## PdAl$_{2}$ (Fm$\bar{3}$m, #225)
r²SCAN results
average second-order on-site IFC of Pd atoms: 139 N/m
average second-order on-site IFC of Al atoms: 98 N/m